1. Mo₂SSe₃ (space group Cm): PET-OMAD-S+D3(BJ) (machine-learned potential) cell volume 216.4 Å³, number of formula units Z 2